DFT results

We ran r2SCAN+rVV10 on SnGeTe2 (R-3m) and found that its dE_g/dP is -84.5 meV/GPa, its calculated volumetric deformation potential of the energy gap is 4.25 eV, its calculated V(∂E$_{g}$^dir/∂V) is 4.02 eV and its bulk modulus is 50.3 GPa.

When 2H-LiTaSe$_{2}$ (P6$_{3}$/mmc, no. 194) is calculated with r²SCAN, the m$_{e}$* (DOS) is 1.7 m_e, the effective density of states for electrons at T = 300 K is 5.5e+19 cm^-3, the ΔE to next CB is 0.54 eV, the hole mass is 0.67 m_e, the hole DOS mass m$_{dh}$ is 0.67 m_e and the effective DOS N$_{v}$ (T = 300 K) is 1.4e+19 cm^-3.

When arsenic substituting for oxygen in orthorhombic ZrO$_{2}$ (zirconium dioxide) (Pca2$_{1}$, no. 29) (site 4a at 0.13 0.43 0.36) is calculated with r2SCAN with HSE06 band edges (remark: further charges may be stable), the 300 K emission peak width (FWHM) for capture of a VBM hole by the -1 charge state is 0.57 eV.

When tetragonal CaFePdAs$_{2}$ (I$\bar{4}$m2, no. 119) is calculated with r²SCAN, the largest sphere-integrated spin magnetic moment is 2.79 μB.

When a scandium vacancy in rhombohedral Sc$_{6}$WO$_{12}$ (R$\bar{3}$, no. 148) is calculated with r2SCAN with HSE06 band edges, the trap level E$_{t}$ − E$_{v}$ (+3/+2) is 0.93 eV, the trap depth E$_{c}$ − E$_{t}$ (+3/+2) is 3.72 eV, the trap level E$_{t}$ − E$_{v}$ (+2/+1) is 1.16 eV, the trap depth E$_{c}$ − E$_{t}$ (+2/+1) is 3.50 eV, the trap level E$_{t}$ − E$_{v}$ (+1/0) is 1.46 eV and the trap depth E$_{c}$ − E$_{t}$ (+1/0) is 3.20 eV.

When tetragonal Ti$_{5}$Zn$_{4}$Ga (P4/mmm, no. 123) is calculated with r²SCAN, the 3d-projected electron count per Ti site in the occupied bands is 3.1, the centroid of the occupied Ti 3d PDOS (E$_{F}$ = 0) is -1.56 eV, the 3d-projected electron count per Zn site in the occupied bands is 9.9, the centroid of the occupied Zn 3d PDOS (E$_{F}$ = 0) is -7.26 eV, the 4s-projected electron count per Ga site in the occupied bands is 1.1 and the centroid of the occupied Ga 4s PDOS (E$_{F}$ = 0) is -7.02 eV.

When monoclinic SrAg$_{2}$GeS$_{3}$Se (P2$_{1}$, no. 4) is calculated with TPSS, the calculated minimum direct band gap is 0.483 eV.

When monoclinic NbOIBr$_{2}$ (C2, no. 5) is calculated with r2SCAN+rVV10, the minimum Nb–O interatomic distance is 1.80 Å, the minimum Nb–Br interatomic distance is 2.45 Å and the minimum Nb–I interatomic distance is 2.66 Å.